First-principles data

1. Mg-Zn-In compound MgZn₁₀In (Pmmm): r²SCAN absorption cross section per unit volume of a small sphere in water from 400 to 700 nm 6.0 μm²/μm³, absorption cross section per unit volume of a small sphere in water from 700 to 1350 nm 1.7 μm²/μm³
2. Ta-Au compound TaAu₃ (Pmmn): r²SCAN absorption cross section per unit volume of a small sphere in water from 400 to 700 nm 14 μm²/μm³, absorption cross section per unit volume of a small sphere in water from 700 to 1350 nm 4.4 μm²/μm³
3. Y₄GeSiC (Cmcm): r²SCAN absorption cross section per unit volume of a small sphere in water from 400 to 700 nm 16 μm²/μm³, absorption cross section per unit volume of a small sphere in water from 700 to 1350 nm 5.0 μm²/μm³
4. Y-Mg-Al compound YMg₂Al (P4/mmm): r²SCAN absorption cross section per unit volume of a small sphere in water from 400 to 700 nm 20 μm²/μm³, absorption cross section per unit volume of a small sphere in water from 700 to 1350 nm 6.2 μm²/μm³
5. Rh3CuZn4 (I4/mmm): r²SCAN absorption cross section per unit volume of a small sphere in water from 400 to 700 nm 20 μm²/μm³, absorption cross section per unit volume of a small sphere in water from 700 to 1350 nm 5.4 μm²/μm³
6. Nb5WMn4 (P4/mmm): r²SCAN absorption cross section per unit volume of a small sphere in water from 400 to 700 nm 8.1 μm²/μm³, absorption cross section per unit volume of a small sphere in water from 700 to 1350 nm 2.8 μm²/μm³
7. Ag2In (C2/c): r²SCAN absorption cross section per unit volume of a small sphere in water from 400 to 700 nm 14 μm²/μm³, absorption cross section per unit volume of a small sphere in water from 700 to 1350 nm 2.9 μm²/μm³
8. hexagonal close-packed Re: r²SCAN absorption cross section per unit volume of a small sphere in water from 400 to 700 nm 9.4 μm²/μm³, absorption cross section per unit volume of a small sphere in water from 700 to 1350 nm 4.5 μm²/μm³
9. Ni-Pd-Ga compound NiPdGa (Cm): r²SCAN absorption cross section per unit volume of a small sphere in water from 400 to 700 nm 19 μm²/μm³, absorption cross section per unit volume of a small sphere in water from 700 to 1350 nm 4.5 μm²/μm³
10. DyRu2Si2 (I4/mmm): r²SCAN absorption cross section per unit volume of a small sphere in water from 400 to 700 nm 18 μm²/μm³, absorption cross section per unit volume of a small sphere in water from 700 to 1350 nm 8.4 μm²/μm³
11. Nb-V-Mo compound Nb₂V₃Mo₃ (Immm): r²SCAN absorption cross section per unit volume of a small sphere in water from 400 to 700 nm 11 μm²/μm³, absorption cross section per unit volume of a small sphere in water from 700 to 1350 nm 3.6 μm²/μm³
12. Sc-Mg-Rh compound ScMg₂Rh₃ (P3̄m1): r²SCAN absorption cross section per unit volume of a small sphere in water from 400 to 700 nm 22 μm²/μm³, absorption cross section per unit volume of a small sphere in water from 700 to 1350 nm 6.8 μm²/μm³
13. Mg-Zr-Ir compound MgZr₃Ir₄ (R3̄m): r²SCAN absorption cross section per unit volume of a small sphere in water from 400 to 700 nm 13 μm²/μm³, absorption cross section per unit volume of a small sphere in water from 700 to 1350 nm 7.1 μm²/μm³
14. Mg-Ir-Pt compound Mg₄IrPt₃ (P4/mmm): r²SCAN absorption cross section per unit volume of a small sphere in water from 400 to 700 nm 21 μm²/μm³, absorption cross section per unit volume of a small sphere in water from 700 to 1350 nm 3.4 μm²/μm³
15. CuTa2Se6 (C2/m): r²SCAN+rVV10 absorption cross section per unit volume of a small sphere in water from 400 to 700 nm 14 μm²/μm³, absorption cross section per unit volume of a small sphere in water from 700 to 1350 nm 6.6 μm²/μm³
16. Cu₂SiSe₃ (Imm2): r²SCAN absorption cross section per unit volume of a small sphere in water from 400 to 700 nm 5.7 μm²/μm³, absorption cross section per unit volume of a small sphere in water from 700 to 1350 nm 3.3 μm²/μm³
17. Pt2Mo-type MoNi₂: r²SCAN absorption cross section per unit volume of a small sphere in water from 400 to 700 nm 7.8 μm²/μm³, absorption cross section per unit volume of a small sphere in water from 700 to 1350 nm 3.2 μm²/μm³
18. Ca-La-Ir compound CaLaIr (Pnma): r²SCAN absorption cross section per unit volume of a small sphere in water from 400 to 700 nm 15 μm²/μm³, absorption cross section per unit volume of a small sphere in water from 700 to 1350 nm 7.1 μm²/μm³
19. palladium lead antimonide Pd₅PbSb (P4/mmm): r²SCAN absorption cross section per unit volume of a small sphere in water from 400 to 700 nm 19 μm²/μm³, absorption cross section per unit volume of a small sphere in water from 700 to 1350 nm 3.9 μm²/μm³
20. yttrium silver telluride Y₆AgTe₅ (C2/m): r²SCAN+rVV10 absorption cross section per unit volume of a small sphere in water from 400 to 700 nm 21 μm²/μm³, absorption cross section per unit volume of a small sphere in water from 700 to 1350 nm 11 μm²/μm³
21. Sc-Mo compound ScMo₂ (P6₃/mmc): r²SCAN absorption cross section per unit volume of a small sphere in water from 400 to 700 nm 12 μm²/μm³, absorption cross section per unit volume of a small sphere in water from 700 to 1350 nm 3.4 μm²/μm³
22. Mg-Au compound Mg₅Au₆ (Immm): r²SCAN absorption cross section per unit volume of a small sphere in water from 400 to 700 nm 9.4 μm²/μm³, absorption cross section per unit volume of a small sphere in water from 700 to 1350 nm 2.4 μm²/μm³
23. Sr-Zn-Al compound Sr₂ZnAl₂ (C2/m): r²SCAN absorption cross section per unit volume of a small sphere in water from 400 to 700 nm 19 μm²/μm³, absorption cross section per unit volume of a small sphere in water from 700 to 1350 nm 6.4 μm²/μm³
24. Ca-Ir-Pt-Al compound Ca₂IrPt₃Al₄ (P4̄m2): r²SCAN absorption cross section per unit volume of a small sphere in water from 400 to 700 nm 23 μm²/μm³, absorption cross section per unit volume of a small sphere in water from 700 to 1350 nm 4.7 μm²/μm³